[DFT (PBEsol)] BaPtTeS6 (space group P312): cell volume V (Z = 1) = 232.6 Å³, volume per atom = 25.85 Å³
[optB86b-vdW] CrB-type NiB: unit-cell volume (8 atoms) = 64.16 Å³, volume per atom = 8.020 Å³
[vdW-DF3-opt1] Sc2Se3 (space group Pnma): unit cell volume = 411.3 Å³, number of atoms in the cell = 20
[LAK] calcite-type FeBO3: cell volume V (hexagonal axes) = 275.1 Å³, number of formula units Z = 6
[DFT (PBEsol)] WMo2Re (space group P4/mmm, No. 123): unit cell volume = 61.07 Å³, number of formula units Z = 1
[SCAN] HgS2 (space group Pa-3, No. 205): unit cell volume = 266.2 Å³, number of formula units Z = 4
[r2SCAN meta-GGA] CoS (space group P6_3mc, No. 186): volume of the unit cell (Z = 2) = 71.68 Å³, volume per atom = 17.92 Å³
[DFT (PBEsol)] FePt6Ni (space group P4/mmm, No. 123): unit cell volume = 113.0 Å³, number of formula units Z = 1
[rev-vdW-DF2] HgZnTe2 (space group C2/m): unit cell volume = 500.0 Å³, number of atoms in the cell = 16
[DFT (PBE)] TiMoHf2 (space group Fm-3m, No. 225): cell volume V (16 atoms) = 306.5 Å³
[Tersoff (force field)] GeSi5 (space group P3m1): cell volume (12 atoms) = 245.2 Å³, volume per atom = 20.44 Å³
[r2SCAN+rVV10] ScSeCl (space group Pmmn): unit cell volume (6 atoms) = 148.0 Å³, volume per atom = 24.67 Å³